First-principles data

Mn24Al5 (space group I-43m) by r2SCAN+DMFT at 600 K with a fixed double counting, paramagnetic, with an assumed rate for phonons → ρ_DMFT(600 K) 158 μΩ-cm